Simulation summary

SrGe$_{2}$VO$_{6}$ [C2/c, No. 15] / r2SCAN+U / density 4.92 g/cm³ / energy above competing phases 24 meV/atom